Pd5Au2Cu in I4/mmm, Pt at the Au position, doped with 12.5% platinum; PBEsol; density of states within about 0.4 eV of the Fermi energy: 1.139 states/eV per atom
MoCu in P4/mmm, V substituting for Mo, 1 in 16; r2SCAN+rVV10; density of states within about 0.4 eV of the Fermi energy: 0.677 states/eV per atom